Simulation summary

Q: What does DFT-r2SCAN give for Mo<sub>3</sub>S<sub>4</sub> (space group R-3, #148)?
A: The net moment is 0.00 μB/formula unit.

Task: estimate the rVV10 result for Cu2MnGa (space group Fm-3m).
Answer: total spin moment 3.56 μB per formula unit

Q: What does DFT-r2SCAN give for EuLaZn<sub>3</sub>In (space group P3m1, #156) (remark: another spin order may be lower)?
A: The magnetic moment per formula unit is 7.40 μB.

Task: estimate the DFT-r2SCAN result for AuCu3-type LaSn<sub>3</sub>.
Answer: magnetic moment per formula unit 0.00 μB

Q: What does DFT-HSE06 give for AgCd<sub>2</sub>AlTe<sub>4</sub> (space group I-42m, #121)?
A: The magnetic moment is 0.00 μB per formula unit.

Task: estimate the DFT-HSE06 result for RhCo (space group P-3m1, #164) (remark: doubtful: the cells may be in different spin or electronic states, so their differences needn't come from the stated change; another spin order may be lower).
Answer: magnetic moment per formula unit 2.53 μB

Task: estimate the DFT-PBEsol result for YMn₂B₆ (space group Immm, orthorhombic) (remark: other calculations of this phase find no net moment).
Answer: magnetic moment per formula unit 1.13 μB

Task: estimate the DFT-r2SCAN result for Nb<sub>2</sub>Au<sub>3</sub> (space group I4/mmm, #139).
Answer: magnetic moment 0.00 μB/formula unit

Task: estimate the DFT-r2SCAN result for RbKLi<sub>2</sub>Mn<sub>4</sub>As<sub>4</sub> (space group Cm, #8).
Answer: net magnetic moment 0.00 μB per formula unit

Task: estimate the DFT-r2SCAN result for Ag<sub>3</sub>PuCl<sub>2</sub>F<sub>6</sub> (space group P-1, #2).
Answer: magnetic moment 0.00 μB per formula unit

Q: What does DFT-r2SCAN give for V3Fe5 (space group R32) (remark: doubtful; another spin order may be lower)?
A: The total spin moment is 6.43 μB per formula unit.

Q: What does DFT-PBEsol give for CuCoPtNi (space group Pmmm) (remark: another spin order may be lower)?
A: The net magnetic moment is 2.67 μB per formula unit.